Task: estimate the r2SCAN meta-GGA result for Mg4Ir7Sb6 (Im-3m).
Answer: iridium 5d occupation number per atom 8.3, barycentre of the filled part of the Ir 5d band referenced to the Fermi energy -3.16 eV, antimony 5s occupation number per atom 1.6, barycentre of the filled part of the Sb 5s band referenced to the Fermi energy -10.96 eV, antimony 5p occupation number per atom 3.6 and barycentre of the filled part of the Sb 5p band referenced to the Fermi energy -4.88 eV